NiCu3Al2 in Cmmm by r2SCAN -> computed band gap 0.00 eV
yttrium scandium nitride (YSc4N5) in R-3m, uniaxial strain ∥ [1-100]: -2% by r2SCAN -> computed band gap 0.24 eV
Sr5Pt2Sn intermetallic in I4/mcm by r2SCAN -> computed band gap 0.00 eV
Y5Si3O12N in P2_1/m by HSE06 -> computed band gap 5.76 eV
cerium tantalum oxide (Ce5Ta2O12) in C2/m by HSE06 -> computed band gap 1.50 eV
Sc4SbN2S in P-6m2 by r2SCAN -> computed band gap 0.00 eV
Nb4Ir4Ga2BiSb in I-4 by r2SCAN -> computed band gap 0.62 eV
NbTeS4 in C2/m by TASK -> computed band gap 0.00 eV
Na2LiInBrCl5 in P1 by HSE06 -> computed band gap 4.85 eV
lanthanum indium antimonide (La2InSb) in Cmcm by r2SCAN -> computed band gap 0.00 eV
lead zinc fluoride (PbZnF6) in R-3 by r2SCAN -> computed band gap 2.55 eV
BeCu2SiTeSe3 in P1, P1 atomic arrangement with 67% mixed pairs by SCAN0 -> computed band gap 2.67 eV
BClBrI in P21/m by GW (G0W0 from HSE06) -> computed band gap 6.62 eV
calcium cerium nitride (Ca2CeN2) in R-3m by r2SCAN+rVV10 -> computed band gap 0.00 eV
calcium zinc tin oxide (Ca2ZnSn2O7) in Cmc2_1 by G0W0 with spin-orbit coupling -> computed band gap 4.32 eV
ordered CuGa0.5Al0.5Se2 in Aem2, under biaxial strain of +3.6% in the (001) plane, other dimensions fixed by LC-ωPBE -> computed band gap 5.26 eV; vs expt.: unstrained CuGa0.5Al0.5Se2 (alloy): band gap 2.21 eV (single crystal, 10 K, from A exciton series, wavelength-modulated reflectivity)